Simulation summary

DFT-r2SCAN run on IrSi4P4 (space group P1) finished: worst-axis resistivity scaling figure of merit ρ_0 × λ = 36.4 ×10⁻¹⁶ Ω m²
HSE06, on r2SCAN's cells run on rhombohedral Rb2K4CdP2Te (space group R-3m) finished: linear pressure coefficient of E_g from HSE06 = 140 meV per GPa, HSE06 band gap volume deformation potential = -2.25 eV
r2SCAN+rVV10 run on monoclinic HfSn3O5 (space group P21/c) finished: volume per atom = 17 Å³ per atom
DFT-r2SCAN run on Rh3Ge (space group I4/mcm) finished: single-crystal elastic constant C11 = 360 GPa, single-crystal elastic constant C12 = 165 GPa, single-crystal elastic constant C13 = 179 GPa, single-crystal elastic constant C33 = 385 GPa, single-crystal elastic constant C44 = 62.6 GPa, single-crystal elastic constant C66 = 85.0 GPa
DFT-r2SCAN run on tetragonal Ba2AgZn4Ga3 (space group P-4m2), neutral missing Ag atom, Ag-rich conditions finished: E_f (unrelaxed) = 0.64 eV, change in net magnetic moment = 0.0 μB
rVV10 run on Mo2SSeTe2 (space group R3m), -1.2% biaxial strain in the (0001) plane finished: lowest optical phonon frequency at Γ (imaginary shown as negative) = 25.18 cm⁻¹
DFT-HSE06 run on wurtzite GaN, Co-on-Ga substitution finished: emission FWHM at 300 K for electron capture in charge state 0 = 0.48 eV
DFT-r2SCAN run on Ti4NiRh (space group P4/mmm) finished: Ni-site V_zz = -1.68 ×10²¹ V/m², (V_xx − V_yy)/V_zz at the Ni site = 0.00, absolute value of the nuclear quadrupole coupling constant of nickel = 6.59 MHz, frequency of the uppermost Ni NQR line = 3.30 MHz
DFT-HSE06 run on diamond cubic Si, Sb–N defect pair (Sb_Si–N_i) finished: total magnetization for charge state q = +2 = 0 μB, total magnetization for charge state q = +1 = 1 μB, total magnetization for charge state q = 0 = 0 μB
DFT-r2SCAN run on monoclinic Ce3Al finished: worst-axis resistivity scaling figure of merit ρ_0 × λ = 33.7 ×10⁻¹⁶ Ω m², current spin polarisation P = -48 %
DFT-r2SCAN run on monoclinic Y2ZnGe (space group P21/m) finished: single-crystal elastic constant C11 = 144 GPa, single-crystal elastic constant C12 = 36.8 GPa, single-crystal elastic constant C13 = 48.4 GPa, single-crystal elastic constant C22 = 145 GPa, single-crystal elastic constant C23 = 49.4 GPa, single-crystal elastic constant C33 = 115 GPa
r2SCAN+rVV10 run on rhombohedral PdTe (space group R-3m) finished: interband imaginary permittivity ε″ at 3 eV = 4.4, interband imaginary permittivity ε″ at 5 eV = 5.8
PET-OMat-S (machine-learned potential) run on tetragonal Sc2Ir11AuIn2 (space group I4/mmm) finished: bulk modulus K = 218 GPa
r2SCAN+rVV10 run on CrB-type NiB(010) on a tetragonal NbP(001) substrate finished: minimum distance across the interface d_min = 2.41 Å
r2SCAN with HSE06 band edges run on IrO2 on β-Ga2O3(001) (remark: this method failed its lab check) finished: n-type Schottky barrier = 1.67 eV, p-type Schottky barrier = 2.52 eV
DFT-r2SCAN run on rhombohedral Cu2ZnSi (space group R3m) finished: worst-axis resistivity scaling figure of merit ρ_0 × λ = 14.0 ×10⁻¹⁶ Ω m²